Calculated properties

formula, space group, method, result
aluminum chloride (AlCl₃), C2/m, BEEF-vdW, conventional cell volume (16 atoms) 385.4 Å³
Hf₂VGe₂, P4/mbm, DFT-r2SCAN, cell volume V 173.2 Å³; number of formula units Z 2
Y₂CBr₂, R-3m, rev-vdW-DF2, volume of the conventional unit cell (hexagonal axes) 354.3 Å³; number of atoms in the cell 15; volume per atom 23.62 Å³
SrIr₄In₂Ge₄, I-42m, DFT-r2SCAN, unit cell volume (22 atoms) 423.1 Å³; volume per atom 19.23 Å³
CdCrF₆, R-3, PET-OMat-S (machine-learned potential), "unit-cell volume (hexagonal axes, 24 atoms) 366.1 Å³"
Mg2SSe, P-4m2, PET-OMat-S+D3(BJ) (machine-learned potential), unit-cell volume (4 atoms) 95.97 Å³; volume per atom 23.99 Å³
YNbPdZn, Pm, DFT-PBE, volume of the conventional unit cell (4 atoms) 76.46 Å³
Ti₂Ag, I4/mmm, SevenNet-l3i5 (machine-learned potential), conventional cell volume (6 atoms) 104.3 Å³
InGa₂BSb₄, R3m, MACE-MPA-0 (machine-learned potential), "cell volume (hexagonal axes, Z = 3) 681.5 Å³; volume per atom 28.39 Å³"
Ta₂RuAl, Immm, DFT-HSE06, cell volume V (Z = 2) 126.8 Å³
AuGeP₂, I-42d, vdW-DF3-opt2, unit cell volume (16 atoms) 336.5 Å³; volume per atom 21.03 Å³
TiTaC, R3m, DFT-HSE06, "unit cell volume (hexagonal axes, Z = 3) 120.6 Å³; volume per atom 13.40 Å³"
Cs19K5Sn24, F-43m, DFT-r2SCAN, unit-cell volume (Z = 4) 10320 Å³
K₂PdBi₂, Cmcm, DFT-r2SCAN, cell volume 743.0 Å³; number of atoms in the cell 20
Pr₁₅InI₁₆O₈₀, C2, DFT-r2SCAN, conventional cell volume 3302 Å³; number of formula units Z 2; volume per atom 14.74 Å³
Cu₂MgSiTe₄, I-42m, r2SCAN+rVV10, cell volume 438.4 Å³; number of formula units Z 2; volume per atom 27.40 Å³